First-principles data

r2SCAN gives L12 Ni3Sn [Pm-3m] (+3% biaxial strain in the (001) plane) an electronic DOS in a window of about ±0.2 eV centered on the Fermi energy of 0.628 states/eV per atom, a mean Fermi speed of 1.643 10⁵ m/s, a strain energy per atom of 16.30 meV atom⁻¹ and an avg. in-plane stress (+ = tension) of 6.520 GPa.
SCAN+rVV10 gives TaMoAs2 [Imm2] an electronic DOS in a window of about ±0.2 eV centered on the Fermi energy of 0.332 states/eV per atom and a mean Fermi speed of 5.095 10⁵ m/s.